Computed values

Formula & Space group & Functional & Result \\
\hline
tetragonal CdGaZn & #129 & vdW-DF3-opt2 & unit-cell volume 112.7 Å³; number of formula units Z 2; volume per atom 18.79 Å³ \\
cubic RuTe$_{2}$ & #205 & DFT (PBEsol) & cell volume 259.2 Å³; number of atoms in the cell 12 \\
orthorhombic NbTa$_{5}$ & #65 & DFT-LDA & conventional cell volume (12 atoms) 207.3 Å³ \\
rhombohedral C & #166 & DFT-LDA & unit cell volume (hexagonal axes) 100.6 Å³; number of atoms in the cell 12 \\
In & Fm-3m & r2SCAN meta-GGA & volume of the unit cell (4 atoms) 105.5 Å³ \\
Ta6O & C2/m & r²SCAN+SOC & unit cell volume (Z = 2) 227.7 Å³ \\
cubic KLi$_{2}$Sb & #225 & SevenNet-l3i5 (machine-learned potential) & unit cell volume 386.4 Å³; number of atoms in the cell 16 \\
fcc Ag & - & DFT (PBE) & volume of the conventional unit cell 71.18 Å³; number of atoms in the cell 4; volume per atom 17.80 Å³ \\